Q: What does r2SCAN meta-GGA give for CdAl4As4Se [R3m]?
A: The highest phonon frequency is 399 cm-1, the highest longitudinal phonon frequency at gamma is 398 cm-1, the mean phonon frequency is 216 cm-1, the Debye temperature of the mean phonon frequency is 414 K, the widest phonon gap is 92 cm-1 and the zero point energy is 40.1 meV/atom.

Task: estimate the r2SCAN meta-GGA result for La2MgSnO6 [P21/c].
Answer: highest phonon frequency 658 cm-1, mean phonon frequency 318 cm-1, Debye temperature of the mean phonon frequency 610 K, widest phonon gap 28 cm-1, zero point energy 59.2 meV/atom and isochoric specific heat at 298 K 0.388 J/(g K)

Task: estimate the r2SCAN+rVV10 result for hexagonal ZnIn2S4 [P-3m1].
Answer: highest phonon frequency 397 cm-1, mean phonon frequency 193 cm-1, Debye temperature of the mean phonon frequency 370 K, widest phonon gap 0 cm-1, zero point energy 35.9 meV/atom and isochoric specific heat at 298 K 0.377 J/(g K)

Q: What does r2SCAN meta-GGA give for LiNO3 [R-3c]?
A: The highest phonon frequency is 1501 cm-1, the highest longitudinal phonon frequency at gamma is 1501 cm-1, the mean phonon frequency is 551 cm-1, the Debye temperature of the mean phonon frequency is 1056 K, the widest phonon gap is 292 cm-1 and the zero point energy is 102.4 meV/atom.

Q: What does r2SCAN+U give for BiMnO(PO4) [P-1]?
A: The highest phonon frequency is 1098 cm-1, the highest longitudinal phonon frequency at gamma is 1098 cm-1, the mean phonon frequency is 410 cm-1, the Debye temperature of the mean phonon frequency is 786 K, the widest phonon gap is 325 cm-1 and the zero point energy is 76.2 meV/atom.

Q: What does r2SCAN meta-GGA give for RbBrO4 [Pnma]?
A: The highest phonon frequency is 932 cm-1, the highest longitudinal phonon frequency at gamma is 932 cm-1, the mean phonon frequency is 337 cm-1, the Debye temperature of the mean phonon frequency is 647 K, the widest phonon gap is 392 cm-1 and the zero point energy is 62.7 meV/atom.

Task: estimate the r2SCAN meta-GGA result for SrZnSn [P63/mmc] (remark: may be too low, without LO-TO splitting).
Answer: highest phonon frequency 196 cm-1

Q: What does r2SCAN meta-GGA give for NaNbS6 [Cc]?
A: The highest phonon frequency is 525 cm-1, the highest longitudinal phonon frequency at gamma is 524 cm-1, the mean phonon frequency is 233 cm-1, the Debye temperature of the mean phonon frequency is 447 K, the widest phonon gap is 160 cm-1 and the zero point energy is 43.4 meV/atom.

Q: What does r2SCAN+rVV10 give for GeAsSe [Pnna]?
A: The highest phonon frequency is 323 cm-1, the mean phonon frequency is 168 cm-1, the Debye temperature of the mean phonon frequency is 321 K, the widest phonon gap is 30 cm-1, the zero point energy is 31.2 meV/atom and the isochoric specific heat at 298 K is 0.309 J/(g K).

Task: estimate the r2SCAN meta-GGA result for CaCu2Ge2 [I4/mmm].
Answer: highest phonon frequency 248 cm-1, mean phonon frequency 156 cm-1, Debye temperature of the mean phonon frequency 300 K, widest phonon gap 0 cm-1, zero point energy 29.0 meV/atom and isochoric specific heat at 298 K 0.379 J/(g K)

Task: estimate the r2SCAN meta-GGA result for Bi2GeO5 [Cm].
Answer: highest phonon frequency 785 cm-1, highest longitudinal phonon frequency at gamma 781 cm-1, mean phonon frequency 322 cm-1, Debye temperature of the mean phonon frequency 618 K, widest phonon gap 54 cm-1 and zero point energy 59.9 meV/atom

Q: What does r2SCAN+rVV10 give for SrSb2O4 [C2/m]?
A: The highest phonon frequency is 752 cm-1, the highest longitudinal phonon frequency at gamma is 750 cm-1, the mean phonon frequency is 294 cm-1, the Debye temperature of the mean phonon frequency is 565 K, the widest phonon gap is 47 cm-1 and the zero point energy is 54.7 meV/atom.

Task: estimate the r2SCAN+rVV10 result for ordered WSe0.5S1.5 [Pm].
Answer: highest phonon frequency 430 cm-1, mean phonon frequency 260 cm-1, Debye temperature of the mean phonon frequency 500 K, widest phonon gap 39 cm-1, zero point energy 48.4 meV/atom and isochoric specific heat at 298 K 0.238 J/(g K)

Q: What does r2SCAN meta-GGA give for monoclinic SrAl2Si2O8 [C2/c]?
A: The highest phonon frequency is 1139 cm-1, the highest longitudinal phonon frequency at gamma is 1139 cm-1, the mean phonon frequency is 490 cm-1, the Debye temperature of the mean phonon frequency is 940 K, the widest phonon gap is 155 cm-1 and the zero point energy is 91.2 meV/atom.

Task: estimate the r2SCAN meta-GGA result for orthorhombic Sc2Mo3O12.
Answer: highest phonon frequency 1008 cm-1, highest longitudinal phonon frequency at gamma 1008 cm-1, mean phonon frequency 385 cm-1, Debye temperature of the mean phonon frequency 738 K, widest phonon gap 389 cm-1 and zero point energy 71.5 meV/atom

Q: What does r2SCAN meta-GGA give for CsGaH4 [Pnma]?
A: The highest phonon frequency is 1858 cm-1, the highest longitudinal phonon frequency at gamma is 1858 cm-1, the mean phonon frequency is 686 cm-1, the Debye temperature of the mean phonon frequency is 1316 K, the widest phonon gap is 924 cm-1 and the zero point energy is 127.5 meV/atom.

Q: What does r2SCAN meta-GGA give for CaSiF6 [R-3]?
A: The highest phonon frequency is 838 cm-1, the highest longitudinal phonon frequency at gamma is 838 cm-1, the mean phonon frequency is 361 cm-1, the Debye temperature of the mean phonon frequency is 692 K, the widest phonon gap is 132 cm-1 and the zero point energy is 67.1 meV/atom.

Q: What does r2SCAN meta-GGA give for IrPTe [P21/c]?
A: The highest phonon frequency is 427 cm-1, the mean phonon frequency is 223 cm-1, the Debye temperature of the mean phonon frequency is 428 K, the widest phonon gap is 103 cm-1, the zero point energy is 41.5 meV/atom and the isochoric specific heat at 298 K is 0.191 J/(g K).

Q: What does r2SCAN+rVV10 give for InSe [C2/m]?
A: The highest phonon frequency is 231 cm-1, the mean phonon frequency is 125 cm-1, the Debye temperature of the mean phonon frequency is 240 K, the widest phonon gap is 11 cm-1, the zero point energy is 23.3 meV/atom and the isochoric specific heat at 298 K is 0.248 J/(g K).
In experiments on InSe (hexagonal), the Debye temperature is 190 K.

Q: What does r2SCAN+rVV10 give for IrS4 [P21/c]?
A: The highest phonon frequency is 503 cm-1, the mean phonon frequency is 255 cm-1, the Debye temperature of the mean phonon frequency is 490 K, the widest phonon gap is 70 cm-1, the zero point energy is 47.5 meV/atom and the isochoric specific heat at 298 K is 0.337 J/(g K).

Q: What does r2SCAN meta-GGA give for ordered BaGe0.5Si1.5O5 [P21]?
A: The highest phonon frequency is 1144 cm-1, the highest longitudinal phonon frequency at gamma is 1144 cm-1, the mean phonon frequency is 447 cm-1, the Debye temperature of the mean phonon frequency is 857 K, the widest phonon gap is 63 cm-1 and the zero point energy is 83.1 meV/atom.

Task: estimate the r2SCAN+U result for CaMnP2O7 [P-1].
Answer: highest phonon frequency 1225 cm-1, highest longitudinal phonon frequency at gamma 1225 cm-1, mean phonon frequency 479 cm-1, Debye temperature of the mean phonon frequency 918 K, widest phonon gap 176 cm-1 and zero point energy 89.0 meV/atom

Task: estimate the r2SCAN meta-GGA result for MgAu2F8 [P21/c].
Answer: highest phonon frequency 660 cm-1, highest longitudinal phonon frequency at gamma 660 cm-1, mean phonon frequency 290 cm-1, Debye temperature of the mean phonon frequency 555 K, widest phonon gap 114 cm-1 and zero point energy 53.8 meV/atom

Task: estimate the r2SCAN meta-GGA result for ScAuGe [F-43m].
Answer: highest phonon frequency 271 cm-1, highest longitudinal phonon frequency at gamma 234 cm-1, mean phonon frequency 161 cm-1, Debye temperature of the mean phonon frequency 309 K, widest phonon gap 46 cm-1 and zero point energy 29.9 meV/atom